Computed values

DFT (PBEsol) predicts that orthorhombic AlPdMg₃ (Pmmn) has a unit cell volume of 191.4 Å³ and a number of atoms in the cell of 10.